Computed values

Crystal, Symmetry, Functional, Unit cell volume [Å³], Number of formula units Z
Hf3TiBi2P2, "P3m1, no. 156", DFT (PBEsol), 160.9, 1